When tetragonal FeAuAl2 (P4/mmm) is calculated with r2SCAN, the resistivity × MFP, worst axis is 18.3 ×10⁻¹⁶ Ω m².